Crystal	Symmetry	Case	Functional	Remark	Result
CsSn$_2$Br$_5$	I4/mcm	electron transport	HSE06 + spin-orbit coupling	-	Seebeck coefficient α for a doping density of 1e+18/cm³ at 600 K -553 μV/K; Seebeck coefficient α for a doping density of 1e+19/cm³ at 600 K -355 μV/K; Seebeck coefficient α for a doping density of 1e+20/cm³ at 600 K -166 μV/K; Seebeck coefficient α for a doping density of 1e+21/cm³ at 600 K -86 μV/K
Ba$_2$S$_3$	I4$_1$md	electron transport	HSE06 + spin-orbit coupling	-	Seebeck coefficient α for a doping density of 1e+18/cm³ at 600 K -737 μV/K; Seebeck coefficient α for a doping density of 1e+19/cm³ at 600 K -539 μV/K; Seebeck coefficient α for a doping density of 1e+20/cm³ at 600 K -340 μV/K; Seebeck coefficient α for a doping density of 1e+21/cm³ at 600 K -141 μV/K
NaLa(SO$_4$)$_2$	P$\bar{1}$	p-type carriers	r²SCAN + spin-orbit coupling	The holes are so heavy that they may hop rather than move in bands, which the calculation assumes	Seebeck coefficient α for a doping density of 1e+18/cm³ at 600 K 771 μV/K; Seebeck coefficient α for a doping density of 1e+19/cm³ at 600 K 573 μV/K; Seebeck coefficient α for a doping density of 1e+20/cm³ at 600 K 374 μV/K; Seebeck coefficient α for a doping density of 1e+21/cm³ at 600 K 172 μV/K
ordered Sn$_{0.5}$Si$_{0.5}$F$_3$	Fm$\bar{3}$m	electron transport	HSE06 + spin-orbit coupling	-	Seebeck coefficient α for a doping density of 1e+18/cm³ at 600 K -674 μV/K; Seebeck coefficient α for a doping density of 1e+19/cm³ at 600 K -475 μV/K; Seebeck coefficient α for a doping density of 1e+20/cm³ at 600 K -280 μV/K; Seebeck coefficient α for a doping density of 1e+21/cm³ at 600 K -109 μV/K
ordered AgBSe$_{0.5}$S$_{1.5}$	C2	electron transport	r²SCAN + spin-orbit coupling	-	Seebeck coefficient α for a doping density of 1e+18/cm³ at 600 K -467 μV/K; Seebeck coefficient α for a doping density of 1e+19/cm³ at 600 K -273 μV/K; Seebeck coefficient α for a doping density of 1e+20/cm³ at 600 K -119 μV/K; Seebeck coefficient α for a doping density of 1e+21/cm³ at 600 K -72 μV/K
La$_6$MgGe$_2$S$_{14}$	P3	electron transport	r²SCAN + spin-orbit coupling	-	Seebeck coefficient α for a doping density of 1e+18/cm³ at 600 K -660 μV/K; Seebeck coefficient α for a doping density of 1e+19/cm³ at 600 K -462 μV/K; Seebeck coefficient α for a doping density of 1e+20/cm³ at 600 K -268 μV/K; Seebeck coefficient α for a doping density of 1e+21/cm³ at 600 K -99 μV/K
SiS	Cmc2$_1$	electron transport	HSE06 + spin-orbit coupling	-	Seebeck coefficient α for a doping density of 1e+18/cm³ at 600 K -529 μV/K; Seebeck coefficient α for a doping density of 1e+19/cm³ at 600 K -333 μV/K; Seebeck coefficient α for a doping density of 1e+20/cm³ at 600 K -153 μV/K
BaAg$_2$GeSeS$_3$	P1	p-type carriers	r²SCAN + spin-orbit coupling	The undoped crystal's own electrons and holes change the coefficient by 10 μV/K or more up to 10¹⁸ per cm³ at 900 K, and the second set's often at heavier doping and lower temperature too. Those values hang on the gap, and on giving electrons and holes the same relaxation time. r2SCAN usually makes a gap too narrow. HSE06 gives these bands a gap of 1.46 eV	Seebeck coefficient α for a doping density of 1e+18/cm³ at 600 K 488 μV/K; Seebeck coefficient α for a doping density of 1e+19/cm³ at 600 K 293 μV/K; Seebeck coefficient α for a doping density of 1e+20/cm³ at 600 K 122 μV/K
Ba$_5$Nb$_4$O$_{15}$	P$\bar{3}$m1	p-type carriers	HSE06 + spin-orbit coupling	-	Seebeck coefficient α for a doping density of 1e+18/cm³ at 600 K 809 μV/K; Seebeck coefficient α for a doping density of 1e+19/cm³ at 600 K 611 μV/K; Seebeck coefficient α for a doping density of 1e+20/cm³ at 600 K 413 μV/K; Seebeck coefficient α for a doping density of 1e+21/cm³ at 600 K 214 μV/K
AgCd$_2$AlSe$_4$	I$\bar{4}$2m	p-type carriers	HSE06 + spin-orbit coupling	-	Seebeck coefficient α for a doping density of 1e+18/cm³ at 600 K 688 μV/K; Seebeck coefficient α for a doping density of 1e+19/cm³ at 600 K 491 μV/K; Seebeck coefficient α for a doping density of 1e+20/cm³ at 600 K 301 μV/K; Seebeck coefficient α for a doping density of 1e+21/cm³ at 600 K 145 μV/K
BaTl$_2$	P6$_3$/mmc	p-type carriers	HSE06 + spin-orbit coupling	-	Seebeck coefficient α for a doping density of 1e+18/cm³ at 600 K -28 μV/K; Seebeck coefficient α for a doping density of 1e+19/cm³ at 600 K -27 μV/K; Seebeck coefficient α for a doping density of 1e+21/cm³ at 600 K 18 μV/K
ordered ZrSe$_{0.5}$S$_{1.5}$	Pmn2$_1$	electron transport	HSE06 + spin-orbit coupling	-	Seebeck coefficient α for a doping density of 1e+18/cm³ at 600 K -720 μV/K; Seebeck coefficient α for a doping density of 1e+19/cm³ at 600 K -522 μV/K; Seebeck coefficient α for a doping density of 1e+20/cm³ at 600 K -327 μV/K; Seebeck coefficient α for a doping density of 1e+21/cm³ at 600 K -148 μV/K
Cu$_2$ZrTeSe$_2$	C2/m	electron transport	r²SCAN + spin-orbit coupling	The undoped crystal's own electrons and holes change the coefficient by 10 μV/K or more up to 10¹⁸ per cm³ at 300 K, up to 10¹⁹ at 600 K and up to 10²⁰ at 900 K, and the second set's often at heavier doping and lower temperature too. Those values, of which some even have their sign reversed, hang on the gap, and on giving electrons and holes the same relaxation time. r2SCAN usually makes a gap too narrow. HSE06 gives these bands a gap of 0.57 eV	Seebeck coefficient α for a doping density of 1e+18/cm³ at 600 K 92 μV/K; Seebeck coefficient α for a doping density of 1e+19/cm³ at 600 K -83 μV/K; Seebeck coefficient α for a doping density of 1e+20/cm³ at 600 K -191 μV/K; Seebeck coefficient α for a doping density of 1e+21/cm³ at 600 K -36 μV/K
Ba(ClO4)2·3H2O	P63/m	holes	HSE06 + spin-orbit coupling	The holes are so heavy that they may hop rather than move in bands, which the calculation assumes	Seebeck coefficient α for a doping density of 1e+18/cm³ at 600 K 825 μV/K; Seebeck coefficient α for a doping density of 1e+19/cm³ at 600 K 627 μV/K; Seebeck coefficient α for a doping density of 1e+20/cm³ at 600 K 428 μV/K; Seebeck coefficient α for a doping density of 1e+21/cm³ at 600 K 228 μV/K
ZnTiF$_6$	R$\bar{3}$	electron transport	r²SCAN + spin-orbit coupling	The electrons are so heavy that they may hop rather than move in bands, which the calculation assumes	Seebeck coefficient α for a doping density of 1e+18/cm³ at 600 K -901 μV/K; Seebeck coefficient α for a doping density of 1e+19/cm³ at 600 K -703 μV/K; Seebeck coefficient α for a doping density of 1e+20/cm³ at 600 K -504 μV/K; Seebeck coefficient α for a doping density of 1e+21/cm³ at 600 K -305 μV/K
orthorhombic SrSnO$_3$	Pnma	p-type carriers	r²SCAN + spin-orbit coupling	-	Seebeck coefficient α for a doping density of 1e+18/cm³ at 600 K 772 μV/K; Seebeck coefficient α for a doping density of 1e+19/cm³ at 600 K 574 μV/K; Seebeck coefficient α for a doping density of 1e+20/cm³ at 600 K 377 μV/K; Seebeck coefficient α for a doping density of 1e+21/cm³ at 600 K 189 μV/K
NaHF$_2$	I4/mcm	p-type carriers	r²SCAN + spin-orbit coupling	-	Seebeck coefficient α for a doping density of 1e+18/cm³ at 600 K 911 μV/K; Seebeck coefficient α for a doping density of 1e+19/cm³ at 600 K 712 μV/K; Seebeck coefficient α for a doping density of 1e+20/cm³ at 600 K 514 μV/K; Seebeck coefficient α for a doping density of 1e+21/cm³ at 600 K 317 μV/K
RbNdTa$_2$O$_7$	P4/mmm	electron transport	HSE06	-	Seebeck coefficient α for a doping density of 1e+18/cm³ at 600 K -534 μV/K; Seebeck coefficient α for a doping density of 1e+19/cm³ at 600 K -336 μV/K; Seebeck coefficient α for a doping density of 1e+20/cm³ at 600 K -147 μV/K; Seebeck coefficient α for a doping density of 1e+21/cm³ at 600 K -39 μV/K
Ag3Ga3SiSe8	P-4	holes	HSE06 + spin-orbit coupling	-	Seebeck coefficient α for a doping density of 1e+18/cm³ at 600 K 680 μV/K; Seebeck coefficient α for a doping density of 1e+19/cm³ at 600 K 482 μV/K; Seebeck coefficient α for a doping density of 1e+20/cm³ at 600 K 286 μV/K; Seebeck coefficient α for a doping density of 1e+21/cm³ at 600 K 102 μV/K
BrCl	Cmcm	p-type carriers	HSE06 + spin-orbit coupling	-	Seebeck coefficient α for a doping density of 1e+18/cm³ at 600 K 770 μV/K; Seebeck coefficient α for a doping density of 1e+19/cm³ at 600 K 572 μV/K; Seebeck coefficient α for a doping density of 1e+20/cm³ at 600 K 376 μV/K; Seebeck coefficient α for a doping density of 1e+21/cm³ at 600 K 196 μV/K
Lu$_4$Zr$_3$O$_{12}$	P$\bar{1}$	electron transport	r²SCAN + spin-orbit coupling	-	Seebeck coefficient α for a doping density of 1e+18/cm³ at 600 K -690 μV/K; Seebeck coefficient α for a doping density of 1e+19/cm³ at 600 K -492 μV/K; Seebeck coefficient α for a doping density of 1e+20/cm³ at 600 K -297 μV/K; Seebeck coefficient α for a doping density of 1e+21/cm³ at 600 K -122 μV/K
Ta$_3$S$_5$	P1	p-type carriers	HSE06 + spin-orbit coupling	-	Seebeck coefficient α for a doping density of 1e+18/cm³ at 600 K 11 μV/K; Seebeck coefficient α for a doping density of 1e+19/cm³ at 600 K 18 μV/K; Seebeck coefficient α for a doping density of 1e+20/cm³ at 600 K 73 μV/K; Seebeck coefficient α for a doping density of 1e+21/cm³ at 600 K 51 μV/K